Calculated properties

BaYbCdSbP (Cmc2₁) was studied in r²SCAN+rVV10, where its band centre from the Fermi level (filled shells, P 3p) equals -2.94 eV.
Ga₅P₃Te₃ (Pmm2) was studied in r²SCAN+rVV10, where its band centre from the Fermi level (filled shells, Te 5s) equals -11.92 eV, its electrons per atom (filled shells, Te 5p) equals 4.2 and its band centre from the Fermi level (filled shells, Te 5p) equals -3.58 eV.
Within r²SCAN+rVV10, K₃CeCu₂Cl₉ (C2/m) is found to have a band centre from the Fermi level (filled shells, Cu 3d) of -1.61 eV, an electrons per atom (filled shells, Cl 3p) of 5.6 and a band centre from the Fermi level (filled shells, Cl 3p) of -3.60 eV.
TlAuBr₃ (Cmc2₁) was studied in r²SCAN+rVV10, where its band centre from the Fermi level (filled shells, Br 4p) equals -2.81 eV.